DFT results

- ordered MgGe0.5Si0.5N2 (Pmn21): r²SCAN rms displacement of Mg along the a axis at 298 K 0.066 Å, rms displacement of Mg along the b axis at 298 K 0.064 Å, r.m.s. amplitude of thermal vibration of Mg along the c-axis at T = 298 K 0.074 Å, rms displacement of Ge along the a axis at 298 K 0.055 Å, rms displacement of Ge along the b axis at 298 K 0.054 Å, r.m.s. amplitude of thermal vibration of Ge along the c-axis at T = 298 K 0.054 Å
- Mg(ClO3)2·2H2O (P21/c): r2SCAN+rVV10 rms displacement of Cl along the a axis at 298 K 0.124 Å, rms displacement of Cl along the b axis at 298 K 0.123 Å, r.m.s. amplitude of thermal vibration of Cl along the c-axis at T = 298 K 0.108 Å, rms displacement of O along the a axis at 298 K 0.145 Å, rms displacement of O along the b axis at 298 K 0.156 Å, r.m.s. amplitude of thermal vibration of O along the c-axis at T = 298 K 0.136 Å
- ScAl(BO3)2 (R-3): r²SCAN r.m.s. amplitude of thermal vibration of Sc along the c-axis at T = 298 K 0.061 Å, root-mean-square displacement of scandium perpendicular to the c axis at 298 K 0.065 Å, r.m.s. amplitude of thermal vibration of Al along the c-axis at T = 298 K 0.062 Å, root-mean-square displacement of aluminum perpendicular to the c axis at 298 K 0.057 Å, r.m.s. amplitude of thermal vibration of B along the c-axis at T = 298 K 0.070 Å, root-mean-square displacement of boron perpendicular to the c axis at 298 K 0.059 Å
- Sr6MnIn(BO3)6 (P-1): r2SCAN+U rms displacement of In along the a axis at 298 K 0.070 Å, rms displacement of In along the b axis at 298 K 0.070 Å, r.m.s. amplitude of thermal vibration of In along the c-axis at T = 298 K 0.070 Å, rms displacement of B along the a axis at 298 K 0.077 Å, rms displacement of B along the b axis at 298 K 0.076 Å, r.m.s. amplitude of thermal vibration of B along the c-axis at T = 298 K 0.077 Å